First-principles data

W3MoRu2 (P4/mmm); r2SCAN meta-GGA; average volume per atom 15.2 Å³ per atom
As4Pd5Sr2 (Fmmm, No. 69); r2SCAN meta-GGA; ħω_p (intraband, unscreened) 2.76 eV; smallest principal value of unscreened ħω_p 2.42 eV; ħω of the lowest plasmon 12.30 eV; Q_LSP (−ε′/ε″) at 633 nm 0.04; total solar absorptance of an opaque surface 48 %; visible light transmittance of a 10 nm film 36 %
Mg2RhSi (P63/mmc, No. 194); r2SCAN+rVV10; ΔH_f -0.57 eV atom⁻¹
In2RuY3 (Cmmm, No. 65); r2SCAN meta-GGA; principal EFG component V_zz at the Ru site -1.05 ×10²¹ V/m²; EFG asymmetry parameter η at the Ru site 0.53; magnitude of C_Q(Ru) 11.7 MHz; highest pure quadrupole resonance frequency of ruthenium 3.35 MHz
LuBiO2 (R-3m); HSE06 + SOC; thermoelectric power of the undoped crystal at 300 K 0 μV K⁻¹; thermoelectric power of the undoped crystal at 600 K -1 μV K⁻¹; thermoelectric power of the undoped crystal at 900 K -2 μV K⁻¹
C2KNiO6 (R-3, No. 148); r2SCAN+U; volume-specific absorption cross-section σ_abs/V of a small sphere in H₂O (400–700 nm) 6.1 μm²/μm³; volume-specific absorption cross-section σ_abs/V of a small sphere in H₂O (700–1350 nm) 6.4 μm²/μm³
HfPtSr(103) surface (P4/nmm, No. 129), Sr termination above Pt (out of HfPt), Hf (out of HfPt) and Sr; r2SCAN meta-GGA; work function 2.66 eV
Br5Fr2Tl3 (C2/m, No. 12); r2SCAN+rVV10; electron effective mass along the b axis 0.63 m₀; m_e* at 2° from c 0.93 m₀; effective mass of conduction electrons along a direction inclined 2° to the reciprocal lattice vector a* 3.1 m₀